DFT results

When orthorhombic FeLa2N3 (space group Immm) is calculated with r2SCAN, the mean electron effective mass is 0.49 m_e.